First-principles data

With r2SCAN+rVV10, we obtain for Tl₂Hg₂PdCl₈ in C2/m a principal EFG component Vzz at the Tl site of -4.06 ×10²¹ V/m².
With r²SCAN, we obtain for Sc₂HfIr in Cmcm a principal EFG component Vzz at the Sc site of -2.64 ×10²¹ V/m², an asymmetry parameter of the electric field gradient at Sc of 0.65, an abs(CQ) for Sc of 14.0 MHz, a Sc NQR frequency ν_NQR (highest line) of 2.87 MHz and a principal EFG component Vzz at the Hf site of -20.7 ×10²¹ V/m².
With r2SCAN+rVV10, we obtain for KAg₂PSe₃S in Cm a principal EFG component Vzz at the K site of 0.45 ×10²¹ V/m², an asymmetry parameter of the electric field gradient at K of 0.40, an abs(CQ) for K of 0.653 MHz, a K NQR frequency ν_NQR (highest line) of 0.335 MHz, a principal EFG component Vzz at the Ag site of 8.36 ×10²¹ V/m² and an asymmetry parameter of the electric field gradient at Ag of 0.03.
Calculations on Ag₂MgZr₂F₁₄ in C2/m with r²SCAN yield a principal EFG component Vzz at the Zr site of -2.22 ×10²¹ V/m², an asymmetry parameter of the electric field gradient at Zr of 0.86, an abs(CQ) for Zr of 9.44 MHz and a Zr NQR frequency ν_NQR (highest line) of 2.55 MHz.
With r2SCAN+rVV10, we obtain for C₁₂H₁₀Cl₂HgN₄O₂ in P2/c a principal EFG component Vzz at the O site of -14.4 ×10²¹ V/m², an asymmetry parameter of the electric field gradient at O of 0.40, an abs(CQ) for O of 8.88 MHz, an O NQR frequency ν_NQR (highest line) of 2.59 MHz, a principal EFG component Vzz at the Cl site of 20.2 ×10²¹ V/m² and an asymmetry parameter of the electric field gradient at Cl of 0.06.
With r²SCAN, we obtain for MgCo₂P in Pnma a principal EFG component Vzz at the Mg site of 0.67 ×10²¹ V/m², an asymmetry parameter of the electric field gradient at Mg of 0.06, an abs(CQ) for Mg of 3.25 MHz, a Mg NQR frequency ν_NQR (highest line) of 0.973 MHz, a principal EFG component Vzz at the Co site of -6.09 ×10²¹ V/m² and an asymmetry parameter of the electric field gradient at Co of 0.46.
Calculations on CaLa2S2F4 in I4/mmm with r²SCAN yield a principal EFG component Vzz at the Ca site of 0.55 ×10²¹ V/m², an asymmetry parameter of the electric field gradient at Ca of 0.00, an abs(CQ) for Ca of 0.541 MHz, a Ca NQR frequency ν_NQR (highest line) of 0.116 MHz, a principal EFG component Vzz at the La site of 3.04 ×10²¹ V/m² and an asymmetry parameter of the electric field gradient at La of 0.00.
Calculations on Sc₄Ir₅Al in P4/mmm with r²SCAN yield a principal EFG component Vzz at the Al site of -0.90 ×10²¹ V/m², an asymmetry parameter of the electric field gradient at Al of 0.00, an abs(CQ) for Al of 3.19 MHz and an Al NQR frequency ν_NQR (highest line) of 0.958 MHz.
With r²SCAN, we obtain for La₈MgAg₂ in C2/m a principal EFG component Vzz at the Mg site of 0.76 ×10²¹ V/m², an asymmetry parameter of the electric field gradient at Mg of 0.46, an abs(CQ) for Mg of 3.64 MHz, a Mg NQR frequency ν_NQR (highest line) of 1.05 MHz, a principal EFG component Vzz at the Ag site of 2.68 ×10²¹ V/m² and an asymmetry parameter of the electric field gradient at Ag of 0.83.
With r²SCAN, we obtain for Zr₃Cu₂Zn₃ in P-62m a principal EFG component Vzz at the Zr site of 8.04 ×10²¹ V/m², an asymmetry parameter of the electric field gradient at Zr of 0.34, an abs(CQ) for Zr of 34.2 MHz, a Zr NQR frequency ν_NQR (highest line) of 10.1 MHz, a principal EFG component Vzz at the Cu site of 0.83 ×10²¹ V/m² and an asymmetry parameter of the electric field gradient at Cu of 0.00.
Calculations on CuRhS₂ in R-3m with r²SCAN yield a principal EFG component Vzz at the S site of -0.092 ×10²¹ V/m², an asymmetry parameter of the electric field gradient at S of 0.00, an abs(CQ) for S of 0.154 MHz and a S NQR frequency ν_NQR (highest line) of 0.077 MHz.
Calculations on TiFeAs in P4/nmm with r²SCAN yield a principal EFG component Vzz at the Ti site of -2.72 ×10²¹ V/m², an asymmetry parameter of the electric field gradient at Ti of 0.00, an abs(CQ) for Ti of 16.3 MHz, a Ti NQR frequency ν_NQR (highest line) of 3.48 MHz, a principal EFG component Vzz at the Fe site of 1.25 ×10²¹ V/m² and an asymmetry parameter of the electric field gradient at Fe of 0.00.
With r2SCAN+rVV10, we obtain for RbCeTe2 in R-3m a principal EFG component Vzz at the Rb site of -2.70 ×10²¹ V/m², an asymmetry parameter of the electric field gradient at Rb of 0.00, an abs(CQ) for Rb of 8.71 MHz, a Rb NQR frequency ν_NQR (highest line) of 4.36 MHz, a principal EFG component Vzz at the Te site of 0.28 ×10²¹ V/m² and an asymmetry parameter of the electric field gradient at Te of 0.08.
With r²SCAN, we obtain for BaGa₂H₂ in P-3m1 a principal EFG component Vzz at the Ba site of 4.74 ×10²¹ V/m², an asymmetry parameter of the electric field gradient at Ba of 0.00, an abs(CQ) for Ba of 27.1 MHz, a Ba NQR frequency ν_NQR (highest line) of 13.5 MHz, a principal EFG component Vzz at the Ga site of 2.69 ×10²¹ V/m² and an asymmetry parameter of the electric field gradient at Ga of 0.00.
With r2SCAN+rVV10, we obtain for SrAg₂PbBr₆ in R-3 a principal EFG component Vzz at the Ag site of 0.49 ×10²¹ V/m², an asymmetry parameter of the electric field gradient at Ag of 0.01, a principal EFG component Vzz at the Sr site of 0.49 ×10²¹ V/m², an asymmetry parameter of the electric field gradient at Sr of 0.01, an abs(CQ) for Sr of 3.58 MHz and a Sr NQR frequency ν_NQR (highest line) of 0.597 MHz.
With r²SCAN, we obtain for Li2CdO2 in P-3m1 a principal EFG component Vzz at the O site of 0.66 ×10²¹ V/m², an asymmetry parameter of the electric field gradient at O of 0.00, an abs(CQ) for O of 0.407 MHz and an O NQR frequency ν_NQR (highest line) of 0.122 MHz.
Calculations on La₆Rh₂IrN in R3 with r²SCAN yield a principal EFG component Vzz at the N site of -0.18 ×10²¹ V/m², an asymmetry parameter of the electric field gradient at N of 0.00, an abs(CQ) for N of 0.089 MHz and a N NQR frequency ν_NQR (highest line) of 0.067 MHz.
Calculations on Ba6CuAg3 in P21/m with r²SCAN yield a principal EFG component Vzz at the Cu site of -2.75 ×10²¹ V/m², an asymmetry parameter of the electric field gradient at Cu of 0.70, an abs(CQ) for Cu of 14.6 MHz and a Cu NQR frequency ν_NQR (highest line) of 7.90 MHz.
Calculations on Y₃AuC in Pnma with r²SCAN yield a principal EFG component Vzz at the C site of 0.42 ×10²¹ V/m² and an asymmetry parameter of the electric field gradient at C of 0.78.
Calculations on Sc₃AgC in Imma with r²SCAN yield a principal EFG component Vzz at the Ag site of -6.17 ×10²¹ V/m², an asymmetry parameter of the electric field gradient at Ag of 0.12, a principal EFG component Vzz at the C site of -0.21 ×10²¹ V/m² and an asymmetry parameter of the electric field gradient at C of 0.01.
With r²SCAN, we obtain for La₂YAu₂ in P4/mbm a principal EFG component Vzz at the La site of 4.63 ×10²¹ V/m², an abs(CQ) for La of 23.1 MHz, a La NQR frequency ν_NQR (highest line) of 4.90 MHz, a principal EFG component Vzz at the Y site of 3.12 ×10²¹ V/m² and an asymmetry parameter of the electric field gradient at Y of 0.00.
With r2SCAN+rVV10, we obtain for AuGeSb₂ in I-42d a principal EFG component Vzz at the Ge site of 0.21 ×10²¹ V/m², an asymmetry parameter of the electric field gradient at Ge of 0.00, an abs(CQ) for Ge of 1.01 MHz, a Ge NQR frequency ν_NQR (highest line) of 0.169 MHz, a principal EFG component Vzz at the Sb site of -13.5 ×10²¹ V/m² and an asymmetry parameter of the electric field gradient at Sb of 0.98.
With r2SCAN+rVV10, we obtain for RaCaMgBi₂ in Cmc2₁ a principal EFG component Vzz at the Mg site of 0.84 ×10²¹ V/m², an asymmetry parameter of the electric field gradient at Mg of 0.77, an abs(CQ) for Mg of 4.04 MHz and a Mg NQR frequency ν_NQR (highest line) of 1.11 MHz.
Calculations on Mg₄Ag in I4/m with r²SCAN yield a principal EFG component Vzz at the Mg site of 0.39 ×10²¹ V/m², an asymmetry parameter of the electric field gradient at Mg of 0.10, an abs(CQ) for Mg of 1.88 MHz, a Mg NQR frequency ν_NQR (highest line) of 0.564 MHz, a principal EFG component Vzz at the Ag site of -0.39 ×10²¹ V/m² and an asymmetry parameter of the electric field gradient at Ag of 0.00.